compound	symmetry	method	result
Co3Rh2Ga8	Cmmm, no. 65	DFT (r2SCAN)	electric field gradient Vzz at Rh -4.04 ×10²¹ V/m²; EFG asymmetry parameter η at the Rh site 0.09
KYMo2O8	Pbcn, no. 60	DFT (r2SCAN)	electric field gradient Vzz at Mo -8.68 ×10²¹ V/m²; EFG asymmetry parameter η at the Mo site 0.39; magnitude of the Mo quadrupole coupling constant 4.62 MHz; frequency of the uppermost Mo NQR line 1.35 MHz
Ca2NiNb2O8	C2/c	r²SCAN+U	electric field gradient Vzz at Ca 4.33 ×10²¹ V/m²; EFG asymmetry parameter η at the Ca site 0.72; magnitude of the Ca quadrupole coupling constant 4.27 MHz; frequency of the uppermost Ca NQR line 0.865 MHz; electric field gradient Vzz at Ni -2.16 ×10²¹ V/m²; EFG asymmetry parameter η at the Ni site 0.06
Mg5Ir4Sn	C2/m, no. 12	DFT (r2SCAN)	electric field gradient Vzz at Sn 9.45 ×10²¹ V/m²; EFG asymmetry parameter η at the Sn site 0.52